When BaGa2GeSe6 in P1 (at 600 K) is calculated with r2SCAN+rVV10, the median free path (heat carriers) is 6.9 nm, the median speed (heat carriers) is 1.8 km/s and the median lifetime (heat carriers) is 3.4 ps.